{"formula": "GaAl4InN6", "sg": "P1, No. 1", "xc": "PBEsol", "avg. distance from Al to its 4 NNs [Å]": 1.903}